Simulation summary

When V_Ga–Ca_Ga in β-Ga₂O₃ in No. 12 is calculated with DFT (r2SCAN) (remark: Ca_Ga–v_Ga(+3) can rearrange into a lower defect; the host may rearrange around Ca_Ga–v_Ga(+3); Ca_Ga–v_Ga can rearrange into a lower defect), the metastable (+3/+2) triple donor level above the valence band is -0.55 eV.
We ran hybrid DFT (HSE06) on V_Si–As_Si in alpha-quartz O₂Si in No. 154 (remark: As_Si–v_Si(-5) can rearrange into a lower defect; the host may rearrange around As_Si–v_Si(-5); As_Si–v_Si(-5) may not be converged) and found that its metastable (-4/-5) transition level above the valence band is 6.50 eV and its metastable (-4/-5) transition level below the conduction band is 1.28 eV.
We ran DFT (r2SCAN) on Sn on Hf's site next to Ta on Hf's site in monoclinic HfO2 in P21/c and found that its metastable (+1/0) donor level above the valence band is 3.74 eV and its metastable (0/-1) acceptor level above the valence band is 3.38 eV.